We ran r²SCAN on Zn2PdBa8 (C2/m) and found that its energy above the convex hull is 76 meV per atom, its cohesive energy per atom is 2.26 eV atom⁻¹, its DOS at the Fermi level is 0.84 per eV per atom, its γ_band is 21.9 mJ/(mol K²) and its density ρ is 4.62 g/cm^3.
When GdY7O12 (I212121) is calculated with r²SCAN, the S_vib(50 K) is 20 J/(mol K), the S_vib(100 K) is 88 J/(mol K), the S_vib(200 K) is 256 J/(mol K), the S_vib(298 K) is 404 J/(mol K), the S_vib(600 K) is 714 J/(mol K) and the S_vib(1000 K) is 960 J/(mol K).